Calculated properties

Within r2SCAN, Ag3 Cl2 F6 Sn1 (space group No. 12) is found to have a DOS at EF with SOC of 0.32 per eV per atom.

Zr3NiPdPtAl3 (space group P-6) was studied in r2SCAN, where its DOS at EF with SOC equals 0.27 per eV per atom.

Within r2SCAN, Ce3 Hf2 P6 Sc1 (space group No. 12) is found to have a DOS at EF with SOC of 0.79 per eV per atom.

Within r2SCAN, Pd7Cu4Sn (space group P-3m1) is found to have a DOS at EF with SOC of 0.37 per eV per atom.

Mn2Pt9Au (space group P4/mmm) was studied in r2SCAN, where its DOS at EF with SOC equals 0.89 per eV per atom.

Au2 Ir1 La4 Pt1 (space group No. 10) was studied in r2SCAN, where its DOS at EF with SOC equals 0.55 per eV per atom.

Hf1 Ir2 Mg1 (space group No. 225) was studied in r2SCAN, where its DOS at EF with SOC equals 0.05 per eV per atom and its cohesive energy with SOC equals 6.03 eV per atom.

Cr1 In2 Pt9 (space group No. 123) was studied in r2SCAN, where its DOS at EF with SOC equals 0.97 per eV per atom.